Computed values

## tetragonal CaIn₂Sb [P4/mmm], at p = 4.5 GPa
r2SCAN results
remark: doubtful
mean Fermi velocity: 8.219 10⁵ m/s

## tetragonal Ba₂HfO₂S₂ [I4/mmm]
HSE06 results
calculated least direct gap: 3.66 eV
calculated band gap with spin-orbit coupling: 3.53 eV
calculated least direct gap with spin-orbit coupling: 3.53 eV

## orthorhombic Rb₂ZrSiO₅ [Pnma]
HSE06 results
calculated band gap: 5.31 eV

## tetragonal CoCrRuO₆ [P4₂nm]
r2SCAN+U results
states at the Fermi level per eV per atom of its element (Co 3d): 0.078
states at the Fermi level per eV per atom of its element (Cr 3d): 0.24
states at the Fermi level per eV per atom of its element (Ru 4d): 0.49
states at the Fermi level per eV per atom of its element (O 2p): 0.096

## cubic Na₂PtH₆ [Fm3̄m], Ag_Na, Δμ from equilibrium with the host's decomposition products
r2SCAN with HSE06 band edges results
formation energy with Fermi level at valence band top (charge +3): -0.02 eV
formation energy with Fermi level at valence band top (charge +2): -0.39 eV
formation energy with Fermi level at valence band top (charge +1): 0.57 eV
formation energy with Fermi level at valence band top (charge 0): 1.81 eV
formation energy with Fermi level at valence band top (charge -1): 6.73 eV
formation energy with Fermi level at valence band top (charge -2): 11.32 eV

## orthorhombic Co₂TiO₄ [Imma]
r2SCAN+U and HSE06 results
highest polar longitudinal frequency: 736 cm-1

## monoclinic SrMgSn₂Se₄ [P2/m]
r2SCAN+rVV10 shifted to the HSE06 gap results
refractive index at 589 nm (along b): 3.60
refractive index at 589 nm (at 8° from c): 3.61
refractive index at 589 nm (nearly perpendicular to the bc plane): 3.83

## orthorhombic LiRuO₂ [Pnnm]
r2SCAN results
elastic constant (C44): 90.2 GPa
elastic constant (C55): 103 GPa
elastic constant (C66): 156 GPa

## rhombohedral ZnPbF₆ [R3̄], +1% axial strain in the [11̄00] direction
G0W0+BSE results
binding energy of the lowest direct exciton: 1.000 eV
refractive index at 589 nm with excitons: 1.582

## rhombohedral MgCd₄Te₅ [R3m]
r2SCAN+rVV10 results
electron mass (in the ab plane): 0.12 m_e
electron mass (along c): 0.13 m_e

## monoclinic LaY₂Ni₄Zn₂ (010) surface [C2/m], 4.1 Å thick film
PBEsol results
surface energy: 1.41 J/m2

## Ta4VFe [C2/m]
HSE06 results
net moment: 0.38 μB/atom

## hexagonal In₃Sn₁₀Bi₃ [P6̄2m]
r2SCAN+rVV10 results
energy of formation: 0.18 eV/atom

## rhombohedral BaNi₂(PO₄)₂ [R3̄]
r2SCAN+U shifted to the HSE06 gap results
onset of direct absorption at 1 per μm: 5.60 eV
calculated onset above band gap: 0.00 eV
onset of direct absorption at 10 per μm: 5.76 eV
direct absorption at 589 nm: 0.00 per μm
efficiency of an ideal solar cell 0.5 μm thick by direct absorption: 0.0 %

## VFeCo6 [P-6m2]
r2SCAN-L results
remark: doubtful
density of states within about 0.2 eV of the Fermi level: 1.014 states/eV per atom
spin polarisation near the Fermi level: -59.16 %
largest spin moment on one atom: 2.395 μB

## tetragonal La₂PtCu₃Al₄ [P4̄m2]
r2SCAN results
nearest neighbours (Cu–Al): 2.50 Å
nearest neighbours (Pt–Al): 2.50 Å
nearest neighbours (La–Cu): 3.28 Å